Simulation summary

MgAlGaO4 in Cmc21 by DFT-LDA (remark: doubtful: it includes the strain energy of another functional's geometry) => excess enthalpy over a mechanical mixture of Cmcm MgAl2O4 and Cmcm MgGa2O4 6.225 meV per atom